First-principles data

- ferroelectric orthorhombic ZrO2: SevenNet-l3i5 (machine-learned potential) unit cell volume (Z = 4) 141.7 Å³
- PdAl (space group P213): MS2 unit cell volume 114.4 Å³, number of formula units Z 4